DFT results

Calculations on delta-GaSe [P63mc] with r2SCAN+rVV10 yield an elastic stiffness C11 of 104 GPa, an elastic stiffness C12 of 27.8 GPa, an elastic stiffness C13 of 10.0 GPa, an elastic stiffness C33 of 33.5 GPa and an elastic stiffness C44 of 9.1 GPa. With r2SCAN+rVV10, we obtain for Cs2Li2PaSe4 [C2/m] an elastic stiffness C46 of 1.6 GPa. Calculations on Bi2Sr [P21/m] with r2SCAN+rVV10 yield an elastic stiffness C11 of 58.7 GPa, an elastic stiffness C12 of 28.9 GPa, an elastic stiffness C13 of 14.3 GPa, an elastic stiffness C22 of 60.2 GPa, an elastic stiffness C23 of 22.3 GPa and an elastic stiffness C33 of 49.2 GPa. Calculations on monoclinic W2ErKO8 with DFT-r2SCAN yield an elastic stiffness C44 of 63.7 GPa, an elastic stiffness C55 of 61.8 GPa, an elastic stiffness C66 of 30.0 GPa, an elastic stiffness C15 of -5.3 GPa, an elastic stiffness C25 of 10.9 GPa and an elastic stiffness C35 of 21.0 GPa. Calculations on Rb3InI6O18 [P-1] with DFT-r2SCAN yield an elastic stiffness C11 of 56.3 GPa, an elastic stiffness C12 of 15.3 GPa, an elastic stiffness C13 of 19.0 GPa, an elastic stiffness C22 of 56.0 GPa, an elastic stiffness C23 of 13.1 GPa and an elastic stiffness C33 of 57.5 GPa. With DFT-r2SCAN, we obtain for CuMg2As2O8 [P-1] an elastic stiffness C24 of 6.6 GPa, an elastic stiffness C25 of 13.0 GPa, an elastic stiffness C26 of -15.2 GPa, an elastic stiffness C34 of 24.5 GPa, an elastic stiffness C35 of 20.7 GPa and an elastic stiffness C36 of -9.6 GPa. Calculations on AcSeF [P63/mmc] with DFT-r2SCAN yield an elastic stiffness C11 of 157 GPa, an elastic stiffness C12 of 71.9 GPa, an elastic stiffness C13 of 40.8 GPa, an elastic stiffness C33 of 107 GPa and an elastic stiffness C44 of 42.8 GPa. With r2SCAN+U, we obtain for FeSmGe2O7 [P21/c] an elastic stiffness C46 of -2.6 GPa. With DFT-r2SCAN, we obtain for C14 Laves phase Mn2Pr an elastic stiffness C11 of 90.4 GPa, an elastic stiffness C12 of 25.1 GPa, an elastic stiffness C13 of 26.2 GPa, an elastic stiffness C33 of 100 GPa and an elastic stiffness C44 of 35.3 GPa. With DFT-r2SCAN, we obtain for AlPd6Hf [P4/mmm] an elastic stiffness C11 of 308 GPa, an elastic stiffness C12 of 101 GPa, an elastic stiffness C13 of 154 GPa, an elastic stiffness C33 of 250 GPa, an elastic stiffness C44 of 103 GPa and an elastic stiffness C66 of 20.3 GPa. Calculations on CaYZnAl [P4mm] with DFT-r2SCAN yield an elastic stiffness C11 of 73.3 GPa, an elastic stiffness C12 of 32.8 GPa, an elastic stiffness C13 of 39.0 GPa, an elastic stiffness C33 of 74.8 GPa, an elastic stiffness C44 of 47.8 GPa and an elastic stiffness C66 of 52.7 GPa. Calculations on MgFe6Ge6 [P6/mmm] with DFT-r2SCAN yield an elastic stiffness C11 of 238 GPa, an elastic stiffness C12 of 71.9 GPa, an elastic stiffness C13 of 55.6 GPa, an elastic stiffness C33 of 303 GPa and an elastic stiffness C44 of 53.4 GPa. Calculations on Pd2Mg8Si [C2/m] with DFT-r2SCAN yield an elastic stiffness C46 of -0.6 GPa. Calculations on Rb2BiWO8P [Ibca] with DFT-r2SCAN yield an elastic stiffness C11 of 110 GPa, an elastic stiffness C12 of 38.1 GPa, an elastic stiffness C13 of 22.9 GPa, an elastic stiffness C22 of 111 GPa, an elastic stiffness C23 of 22.3 GPa and an elastic stiffness C33 of 80.3 GPa. With DFT-r2SCAN, we obtain for Sn4IrRh2 [C2/m] an elastic stiffness C44 of 46.0 GPa, an elastic stiffness C55 of 35.1 GPa, an elastic stiffness C66 of 61.5 GPa, an elastic stiffness C15 of -2.2 GPa, an elastic stiffness C25 of -9.3 GPa and an elastic stiffness C35 of 35.5 GPa. With r2SCAN+rVV10, we obtain for C26H26O8 [P-1] an elastic stiffness C24 of -2.8 GPa, an elastic stiffness C25 of 0.7 GPa, an elastic stiffness C26 of -5.6 GPa, an elastic stiffness C34 of -0.4 GPa, an elastic stiffness C35 of 2.1 GPa and an elastic stiffness C36 of -4.1 GPa. With DFT-r2SCAN, we obtain for AgIr4La8 [C2/m] an elastic stiffness C44 of 6.2 GPa, an elastic stiffness C55 of 9.2 GPa, an elastic stiffness C66 of 19.0 GPa, an elastic stiffness C15 of 2.1 GPa, an elastic stiffness C25 of 1.1 GPa and an elastic stiffness C35 of 7.9 GPa. With DFT-r2SCAN, we obtain for Mn2VTiAs4 [P2/m] an elastic stiffness C46 of 1.0 GPa. Calculations on Mg3SrGe2 [C2/m] with DFT-r2SCAN yield an elastic stiffness C44 of 39.9 GPa, an elastic stiffness C55 of 34.7 GPa, an elastic stiffness C66 of 31.4 GPa, an elastic stiffness C15 of 2.8 GPa, an elastic stiffness C25 of -5.0 GPa and an elastic stiffness C35 of 0.5 GPa. With DFT-r2SCAN, we obtain for Zr6Pt2P [P-62m] an elastic stiffness C11 of 179 GPa, an elastic stiffness C12 of 151 GPa, an elastic stiffness C13 of 119 GPa, an elastic stiffness C33 of 175 GPa and an elastic stiffness C44 of 45.4 GPa. With DFT-r2SCAN, we obtain for Al2Au2AgMg [P-3m1] an elastic stiffness C11 of 198 GPa, an elastic stiffness C12 of 95.0 GPa, an elastic stiffness C13 of 68.5 GPa, an elastic stiffness C33 of 123 GPa, an elastic stiffness C44 of 25.3 GPa and an elastic stiffness C14 of -0.9 GPa. With DFT-r2SCAN, we obtain for Au3Mg5Ca2 [Cmc21] an elastic stiffness C44 of 18.7 GPa, an elastic stiffness C55 of 31.1 GPa and an elastic stiffness C66 of 29.4 GPa. With r2SCAN+rVV10, we obtain for ordered Mg0.5Cd0.5Se [Pc] an elastic stiffness C44 of 19.4 GPa, an elastic stiffness C55 of 11.1 GPa, an elastic stiffness C66 of 12.4 GPa, an elastic stiffness C15 of 1.0 GPa, an elastic stiffness C25 of 3.5 GPa and an elastic stiffness C35 of 2.5 GPa. Calculations on CaMn2P4O14 [P1] with r2SCAN+U yield an elastic stiffness C24 of 6.7 GPa, an elastic stiffness C25 of -2.5 GPa, an elastic stiffness C26 of 14.9 GPa, an elastic stiffness C34 of 3.7 GPa, an elastic stiffness C35 of 8.1 GPa and an elastic stiffness C36 of -1.8 GPa. With r2SCAN+rVV10, we obtain for AlGaMgTe4 [I-4] an elastic stiffness C16 of 0.6 GPa. With DFT-r2SCAN, we obtain for Al7Ag2Y2Sr [R-3m] an elastic stiffness C11 of 158 GPa, an elastic stiffness C12 of 37.8 GPa, an elastic stiffness C13 of 46.2 GPa, an elastic stiffness C33 of 161 GPa, an elastic stiffness C44 of 57.2 GPa and an elastic stiffness C14 of -3.0 GPa. With DFT-r2SCAN, we obtain for GaIn2Au5 [P1] an elastic stiffness C11 of 119 GPa, an elastic stiffness C12 of 62.4 GPa, an elastic stiffness C13 of 87.8 GPa, an elastic stiffness C22 of 96.8 GPa, an elastic stiffness C23 of 76.8 GPa and an elastic stiffness C33 of 154 GPa. With DFT-r2SCAN, we obtain for In3Ir2Sr2 [C2/m] an elastic stiffness C11 of 89.4 GPa, an elastic stiffness C12 of 44.8 GPa, an elastic stiffness C13 of 40.3 GPa, an elastic stiffness C22 of 131 GPa, an elastic stiffness C23 of 85.0 GPa and an elastic stiffness C33 of 115 GPa. With DFT-r2SCAN, we obtain for AlZn5Sc2 [Amm2] an elastic stiffness C44 of 37.9 GPa, an elastic stiffness C55 of 23.5 GPa and an elastic stiffness C66 of 64.9 GPa. With DFT-r2SCAN, we obtain for TiYLa [P4/nmm] an elastic stiffness C11 of 82.3 GPa, an elastic stiffness C12 of 23.4 GPa, an elastic stiffness C13 of 26.8 GPa, an elastic stiffness C33 of 58.5 GPa, an elastic stiffness C44 of 29.9 GPa and an elastic stiffness C66 of 27.9 GPa. With DFT-r2SCAN, we obtain for Rh2La5Ge [I4/mcm] (remark: elastically unstable) an elastic stiffness C11 of 76.4 GPa, an elastic stiffness C12 of 54.5 GPa, an elastic stiffness C13 of 37.4 GPa, an elastic stiffness C33 of 70.2 GPa, an elastic stiffness C44 of -7.7 GPa and an elastic stiffness C66 of 15.5 GPa. Calculations on Au3Ca2Ba [Cmmm] with DFT-r2SCAN yield an elastic stiffness C11 of 75.4 GPa, an elastic stiffness C12 of 34.7 GPa, an elastic stiffness C13 of 34.3 GPa, an elastic stiffness C22 of 73.5 GPa, an elastic stiffness C23 of 33.4 GPa and an elastic stiffness C33 of 67.3 GPa.